DFT results

1. AlGaS2Te (Imm2): DFT (LDA) (remark: doubtful: it includes the strain energy of another functional's geometry) energy relative to the Pmm2 order 0.040 meV/atom